{"formula": "HfPtS₈Sn₂", "sg": "C2/m", "case": "-3% biaxial strain in the (100) plane", "xc": "HSE06 hybrid DFT", "computed Eg (direct) [eV]": 1.549, "strain energy per atom [meV atom⁻¹]": 10.31, "mean biaxial stress (tension positive) [GPa]": -2.596}